Calculated properties

crystal & symmetry & system & theory & remark & result \\
\hline
B$_{12}$H$_{18}$N$_{2}$Na$_{2}$ & P-3m1, No. 164 & electron transport & r2SCAN with spin–orbit coupling & - & max. power factor/τ (T = 300 K) 2.9 ×10¹⁰ W/(m K² s); max. power factor/τ (T = 600 K) 7.9 ×10¹⁰ W/(m K² s); max. power factor/τ (T = 900 K) 14 ×10¹⁰ W/(m K² s) \\
BaGaO$_{5}$Sb & C2/c, No. 15 & positive charge carriers (holes) & r2SCAN with spin–orbit coupling & - & max. power factor/τ (T = 300 K) 12 ×10¹⁰ W/(m K² s); max. power factor/τ (T = 600 K) 17 ×10¹⁰ W/(m K² s); max. power factor/τ (T = 900 K) 18 ×10¹⁰ W/(m K² s) \\
Ag$_{2}$S$_{3}$Si & Cc, No. 9 & positive charge carriers (holes) & r2SCAN with spin–orbit coupling & - & max. power factor/τ (T = 300 K) 20 ×10¹⁰ W/(m K² s); max. power factor/τ (T = 600 K) 26 ×10¹⁰ W/(m K² s); max. power factor/τ (T = 900 K) 28 ×10¹⁰ W/(m K² s) \\
CsF$_{6}$Sb & R-3, No. 148 & electron transport & r2SCAN with spin–orbit coupling & - & max. power factor/τ (T = 300 K) 3.7 ×10¹⁰ W/(m K² s); max. power factor/τ (T = 600 K) 9.6 ×10¹⁰ W/(m K² s); max. power factor/τ (T = 900 K) 15 ×10¹⁰ W/(m K² s) \\
wurtzite SZn & - & positive charge carriers (holes) & HSE06 with spin–orbit coupling & - & max. power factor/τ (T = 300 K) 9.8 ×10¹⁰ W/(m K² s); max. power factor/τ (T = 600 K) 32 ×10¹⁰ W/(m K² s); max. power factor/τ (T = 900 K) 59 ×10¹⁰ W/(m K² s) \\
BeLiSb & P6$_{3}$mc, No. 186 & electron transport & r2SCAN with spin–orbit coupling & The undoped crystal's own electrons and holes change the coefficient by 10 μV/K or more up to 10¹⁸ per cm³ at 900 K, and the second set's often at heavier doping and lower temperature too. Those values hang on the gap, and on giving electrons and holes the same relaxation time. r2SCAN usually makes a gap too narrow. HSE06 gives these bands a gap of 1.12 eV & max. power factor/τ (T = 300 K) 25 ×10¹⁰ W/(m K² s); max. power factor/τ (T = 600 K) 89 ×10¹⁰ W/(m K² s); max. power factor/τ (T = 900 K) 170 ×10¹⁰ W/(m K² s) \\
GeP$_{2}$Se$_{6}$ & R3, No. 146 & electron transport & r2SCAN with spin–orbit coupling & The undoped crystal's own electrons and holes change the coefficient by 10 μV/K or more up to 10¹⁸ per cm³ at 600 K and up to 10¹⁹ at 900 K, and the second set's often at heavier doping and lower temperature too. Those values hang on the gap, and on giving electrons and holes the same relaxation time. r2SCAN usually makes a gap too narrow. HSE06 gives these bands a gap of 1.01 eV & max. power factor/τ (T = 300 K) 10 ×10¹⁰ W/(m K² s); max. power factor/τ (T = 600 K) 20 ×10¹⁰ W/(m K² s); max. power factor/τ (T = 900 K) 25 ×10¹⁰ W/(m K² s) \\
wurtzite-stannite Ag$_{2}$HgSe$_{4}$Sn & - & positive charge carriers (holes) & r2SCAN with spin–orbit coupling & The undoped crystal's own electrons and holes change the coefficient by 10 μV/K or more up to 10¹⁹ per cm³ at 300 K, up to 10²⁰ at 600 K and up to 10²⁰ at 900 K, and the second set's often at heavier doping and lower temperature too. Those values, of which some even have their sign reversed, hang on the gap, and on giving electrons and holes the same relaxation time. r2SCAN usually makes a gap too narrow. HSE06 gives these bands a gap of 0.41 eV & peak thermoelectric power factor per relaxation time at 300 K for a thermopower magnitude of 100 μV/K or more 4.0 ×10¹⁰ W/(m K² s); peak thermoelectric power factor per relaxation time at 600 K for a thermopower magnitude of 100 μV/K or more 17 ×10¹⁰ W/(m K² s) \\
Y2GeO4(CO3) & P-1 & holes & HSE06 with spin–orbit coupling & The holes are so heavy that they may hop rather than move in bands, which the calculation assumes & max. power factor/τ (T = 300 K) 7.9 ×10¹⁰ W/(m K² s); max. power factor/τ (T = 600 K) 6.6 ×10¹⁰ W/(m K² s); max. power factor/τ (T = 900 K) 5.6 ×10¹⁰ W/(m K² s) \\
La3Ga4Cl & I4/mcm & holes & HSE06 with spin–orbit coupling & - & max. power factor/τ (T = 900 K) 0.012 ×10¹⁰ W/(m K² s) \\
Cu2SnS3 & Cmc21 & holes & r2SCAN with spin–orbit coupling & The undoped crystal's own electrons and holes change the coefficient by 10 μV/K or more up to 10¹⁹ per cm³ at 300 K, up to 10²⁰ at 600 K and up to 10²⁰ at 900 K, and the second set's often at heavier doping and lower temperature too. Those values, of which some even have their sign reversed, hang on the gap, and on giving electrons and holes the same relaxation time. r2SCAN usually makes a gap too narrow. HSE06 gives these bands a gap of 0.70 eV & peak thermoelectric power factor per relaxation time at 300 K for a thermopower magnitude of 100 μV/K or more 12 ×10¹⁰ W/(m K² s) \\
La$_{2}$O$_{5}$Sn & Pbam, No. 55 & electron transport & r2SCAN with spin–orbit coupling & - & peak thermoelectric power factor per relaxation time at 300 K for a thermopower magnitude of 100 μV/K or more 2.7 ×10¹⁰ W/(m K² s); peak thermoelectric power factor per relaxation time at 600 K for a thermopower magnitude of 100 μV/K or more 8.8 ×10¹⁰ W/(m K² s); peak thermoelectric power factor per relaxation time at 900 K for a thermopower magnitude of 100 μV/K or more 22 ×10¹⁰ W/(m K² s) \\
AlSnSe2 & I4/mcm & electrons & HSE06 with spin–orbit coupling & - & max. power factor/τ (T = 300 K) 0.19 ×10¹⁰ W/(m K² s); max. power factor/τ (T = 600 K) 0.34 ×10¹⁰ W/(m K² s); max. power factor/τ (T = 900 K) 0.67 ×10¹⁰ W/(m K² s) \\
Al$_{2}$AsP & I-42d, No. 122 & electron transport & r2SCAN with spin–orbit coupling & - & max. power factor/τ (T = 300 K) 8.2 ×10¹⁰ W/(m K² s); max. power factor/τ (T = 600 K) 23 ×10¹⁰ W/(m K² s); max. power factor/τ (T = 900 K) 40 ×10¹⁰ W/(m K² s) \\
Ba2TiSe2S2 & I4/mmm & electrons & r2SCAN with spin–orbit coupling & The undoped crystal's own electrons and holes change the coefficient by 10 μV/K or more up to 10¹⁹ per cm³ at 300 K, up to 10²⁰ at 600 K and up to 10²⁰ at 900 K, and the second set's often at heavier doping and lower temperature too. Those values hang on the overlap, and on giving electrons and holes the same relaxation time. r2SCAN can close a real gap. HSE06 gives these bands a gap of 0.36 eV & max. power factor/τ (T = 300 K) 4.1 ×10¹⁰ W/(m K² s); max. power factor/τ (T = 600 K) 6.7 ×10¹⁰ W/(m K² s); max. power factor/τ (T = 900 K) 8.2 ×10¹⁰ W/(m K² s) \\
La$_{4}$N$_{2}$SeTe$_{2}$ & C2/m, No. 12 & positive charge carriers (holes) & HSE06 with spin–orbit coupling & - & max. power factor/τ (T = 300 K) 7.5 ×10¹⁰ W/(m K² s); max. power factor/τ (T = 600 K) 20 ×10¹⁰ W/(m K² s); max. power factor/τ (T = 900 K) 30 ×10¹⁰ W/(m K² s) \\